DFT results

## KCdI2Br (P4/mmm)
LDA results
remark: without LO-TO splitting
top zone-centre optical mode: 176 1/cm